Computed values

formula	symmetry	case	theory	remark	maximum first-shell Tl–neighbour separation r_max [Å]	average transverse strain [%]
TlFeSe2	C2/m	-3% uniaxial strain along [010]	DFT-r2SCAN	not the ground state; doubtful	3.420	1.011